Calculated properties

## TbHTe in P$\bar{6}$m2
HSE06 results
remark: 4f levels left out
calculated E$_g$^dir: 2.24 eV

## Ba$_5$In$_4$Te$_4$Se$_7$ in Imm2
HSE06 results
calculated E$_g$^dir: 1.83 eV
calculated electronic band gap E$_g$ with SOC included: 1.70 eV
calculated E$_g$^dir (with SOC): 1.70 eV